Ba$_3$Th$_3$Cu$_6$Sb$_8$ (space group R3) (temperature: 300, bands: hse06, carriers: holes, doping: 19) was studied in AMSET without the carriers' screening of phonons (r²SCAN's bands fitted to HSE06's, with spin-orbit coupling), where its S (AMSET, p = 10¹⁹ cm⁻³, T = 300 K) equals 365 μV K⁻¹, its AMSET power factor S²σ at optimal hole doping at 300 K equals 34.9 μW/(cm K²), its AMSET best-axis power factor S²σ at optimal hole doping at 300 K equals 36.9 μW/(cm K²), its p-type power factor anisotropy at 300 K (AMSET, best-axis peak over worst-axis value at the same doping) equals 1.1 and its peak p-type ZT at 300 K with an assumed lattice thermal conductivity equals 0.67.